CsRb2P (space group Fm-3m), on the lattice of CsRb2As by PBEsol -> lowest zone-centre optic mode frequency (negative when imaginary) 47.37 cm^-1
platinum gold selenide Pt₄AuSe₈ (space group No. 216) by r2SCAN -> avg. Bader charge (Pt) 0.17 e, avg. Bader charge (Au) 0.01 e, avg. Bader charge (Se) -0.09 e
LaRu₂SiAs (space group No. 107), (100)-oriented surface, 10.5 Å thick film by SG4 (remark: doubtful: it includes the strain energy of another functional's geometry) -> surface energy 2.1 J/m^2
barium copper arsenide BaCuAs (space group No. 187) by HSE06+SOC -> Seebeck coefficient α at 600 K without doping 282 μV K⁻¹, Seebeck coefficient α at 900 K without doping 189 μV K⁻¹
scandium indium aluminum nitride ScInAlN₃ (space group No. 15), (010)-oriented surface, 9.3 Å thick film by r2SCAN -> surface ionisation energy 4.9 eV
HOF (space group No. 19) by optB88-vdW -> volume 9 Å³ per atom
palladium selenite (space group No. 12) by r2SCAN+SOC -> VB spin splitting 0.00 meV, spin-splitting parameter α of the valence band 0.00 eV Å, conduction band spin-splitting energy 0.00 meV, conduction-band spin-splitting constant α 0.00 eV Å
amorphous Si₀.₈₂Na₀.₁₂Ca₀.₀₆O₁.₇₆ by r2SCAN+rVV10 (remark: a learned potential made the glass) -> mass per unit volume 2.36 g/cm^3
cerium neodymium nitride Ce₅NdN₆ (space group No. 12) by r2SCAN -> electronic DOS at the Fermi energy 0.87 per eV per atom
amorphous W–O (25 at.% W and 75 at.% O), P_O, mean across sites by HSE06 (remark: this method missed its lab check; a learned potential made the glass; only 2 of 6 sites gave a value) -> vertical level position in the gap measured from E_V, charge change 0 to +1 1.18 eV, E_CBM − ε_vert(0→+1) 2.54 eV
Na2AgYF6 (space group P21/c) by r2SCAN shifted to the HSE06 gap -> zero-frequency electronic refractive index 1.46, electronic dielectric constant 2.12, refractive index at a wavelength of 589 nm 1.47, Δn(λ → ∞) 0.011, birefringence at 589 nm 0.012, ν_d 71
Zr-Ni-In compound Zr₂Ni₂In (space group No. 65) by r2SCAN -> electronic DOS at the Fermi energy 0.63 per eV per atom
Pt₅SiBi (space group No. 123) by r2SCAN -> ε_2 at 0.5 eV excluding the intraband (Drude) term 56, ε_2 at 0.75 eV excluding the intraband (Drude) term 38, ε_2 at 1 eV excluding the intraband (Drude) term 35, ε_2 at 1.25 eV excluding the intraband (Drude) term 41, ε_2 at 1.5 eV excluding the intraband (Drude) term 40, ε_2 at 2 eV excluding the intraband (Drude) term 34
Bi₃TeSe₃ (space group No. 11) by r2SCAN+rVV10 -> formation energy -0.3 eV/atom
Ag₂CdSnS₃Se (space group No. 8) by PBEsol -> lowest zone-centre optic mode frequency (negative when imaginary) 32.34 cm^-1
Sr-Ni-Ga compound SrNiGa₃ (space group No. 107) by SevenNet-l3i5 (machine-learned potential) -> bulk modulus B 60 GPa